Calculated properties

Ti7WN8 (space group Fm-3m) / r2SCAN / conventional cell volume (64 atoms): 610.6 Å³